Simulation summary

- intermetallic BaPt$_2$Ga$_2$ (Fddd, #70): r²SCAN ΔE$_f$ -0.90 eV atom⁻¹
- Pd(O$_2$)F$_2$ (P$\bar{1}$, #2): HSE high-frequency dielectric constant 4.80, n 2.19, birefringence magnitude 1.088, normal-incidence reflectivity from ε$_∞$ 0.139, electronic contribution to the polarizability 8.17 Å³ per formula unit
- BaZrSi$_2$O$_7$ (C2, #5): r²SCAN electron effective mass m* 2.49 m_0
- intermetallic Ti$_2$Rh$_2$In$_3$ (R$\bar{3}$m, #166): r²SCAN ratio of absorption cross-section to particle volume for a small sphere suspended in water at wavelengths of 400 to 700 nm 12 μm²/μm³, ratio of absorption cross-section to particle volume for a small sphere suspended in water at wavelengths of 700 to 1350 nm 3.9 μm²/μm³